First-principles data

MoW in #11 by PET-OMAD-S (machine-learned potential) → cell volume V (4 atoms) 62.11 Å³, volume per atom 15.53 Å³
yttrium orthoferrite in #167 by PET-OMat-S (machine-learned potential) → unit-cell volume (hexagonal axes) 349.9 Å³, number of formula units Z 6
Ba2Ce2Mg2N5 in P-3m1 by DFT (PBEsol) → unit cell volume 180.7 Å³, number of formula units Z 1
ScInZn3O6 in #160 by MACE-MPA-0+D3(BJ) (machine-learned potential) → cell volume V (hexagonal axes) 420.2 Å³, number of atoms in the cell 33
Sr3PaO6 in R-3 by r2SCAN meta-GGA → unit cell volume (hexagonal axes, Z = 6) 1076 Å³, volume per atom 17.93 Å³
Ti4SiB in #125 by r2SCAN meta-GGA → unit cell volume 168.0 Å³, number of formula units Z 2
Rh2GdSi2 in #139 by r2SCAN+rVV10 → unit cell volume 163.0 Å³, number of atoms in the cell 10
HfU2Tl2Te6 in #12 by r2SCAN+rVV10 → unit cell volume (Z = 2) 792.7 Å³
NbCs3Se3Te in #160 by HSE06 hybrid DFT → cell volume (hexagonal axes) 1036 Å³, number of atoms in the cell 24, volume per atom 43.16 Å³
SiGe in #156 by PET-OMat-S (machine-learned potential) → unit-cell volume (6 atoms) 131.8 Å³
Al2SbAs in Pmn21 by HSEsol → volume of the unit cell 203.8 Å³, number of atoms in the cell 8
PbBa3S in #167 by DFT (PBE) → unit-cell volume (hexagonal axes) 1287 Å³, number of atoms in the cell 30, volume per atom 42.91 Å³
InGa4Al2As7 in R3m by GFN1-xTB (tight binding) → unit cell volume (hexagonal axes) 986.0 Å³, number of formula units Z 3, volume per atom 23.48 Å³
AlKS2 in #15 by r2SCAN meta-GGA → unit cell volume (16 atoms) 427.7 Å³, volume per atom 26.73 Å³
Ba4C3F in #221 by DFT (PBEsol) → cell volume V 185.1 Å³, number of atoms in the cell 8, volume per atom 23.14 Å³
GaCo2B in #12 by r2SCAN meta-GGA → volume of the conventional unit cell 157.9 Å³, number of formula units Z 4
Pt5Ca in #191 by r2SCAN meta-GGA → unit cell volume (Z = 1) 108.8 Å³, volume per atom 18.13 Å³
Al2AgNaS4 in #82 by r2SCAN meta-GGA → cell volume (Z = 2) 351.0 Å³
TiZrSi2 in #31 by DFT (PBEsol) → unit cell volume 127.4 Å³, number of formula units Z 2
YSeH in #187 by HSE06 hybrid DFT → cell volume 49.34 Å³, number of formula units Z 1
GaLi3Cs2S4 in #21 by DFT (PBE) → volume of the unit cell 488.2 Å³, number of formula units Z 2
In4Ga3BN8 in #156 by DFT (PBEsol) → unit cell volume (16 atoms) 203.9 Å³
Co3Ta in #69 by MACE-MPA-0 (machine-learned potential) → volume of the unit cell 197.2 Å³, number of formula units Z 4
V3Sn in Pm-3n by r2SCAN meta-GGA → cell volume (Z = 2) 127.0 Å³